Calculated properties

With r2SCAN with HSE06 band edges, we obtain for Au on Zn's site in ZnAu2F8 [P21/c] an unpaired electron number in the q = +1 state of 2, an unpaired electron number in the q = 0 state of 1 and an unpaired electron number in the q = -1 state of 0.00.